Calculated properties

PBE+D3(BJ) predicts that Sr2CuO2I2 (I4/mmm) has a unit cell volume of 318.3 Å³ and a number of atoms in the cell of 14.
rev-vdW-DF2 predicts that trigonal Hf1 S1 Te1 (P3m1) has a unit-cell volume of 233.7 Å³ and a number of atoms in the cell of 9.
SevenNet-0 (machine-learned potential) predicts that hexagonal Be1 In2 P2 S1 (P-6m2) has a unit-cell volume of 138.5 Å³, a number of atoms in the cell of 6 and a volume per atom of 23.09 Å³.
r²SCAN gives Ca3La (P4/nmm) a cell volume (Z = 2) of 336.4 Å³.
PBE gives orthorhombic Ba3 Cs2 O14 P4 (P212121) a unit cell volume of 1696 Å³, a number of formula units Z of 4 and a volume per atom of 18.44 Å³.
r²SCAN gives orthorhombic Mo1 Ta1 (Cmmm) a conventional cell volume of 66.74 Å³, a number of atoms in the cell of 4 and a volume per atom of 16.69 Å³.
PBEsol gives cubic BAs (F-43m) a unit cell volume (Z = 4) of 108.4 Å³.
r²SCAN gives tetragonal Hf2 Ir1 Si2 (P4/mbm) a volume of the conventional unit cell of 161.1 Å³ and a number of atoms in the cell of 10.
HSE06 gives monoclinic As2 Cs2 Ga2 O1 (C2/m) a unit cell volume of 377.5 Å³ and a number of atoms in the cell of 14.
r²SCAN predicts that RbNaNb2O6 (Pm) has a cell volume V of 130.5 Å³ and a number of formula units Z of 1.
PBEsol predicts that triclinic Ag2 B2 S3 Se1 (P1) has a volume of the unit cell of 157.9 Å³, a number of formula units Z of 1 and a volume per atom of 19.73 Å³.
r²SCAN gives orthorhombic Ni1 Rh1 Y6 (Pmc21) a conventional cell volume of 432.2 Å³, a number of atoms in the cell of 16 and a volume per atom of 27.01 Å³.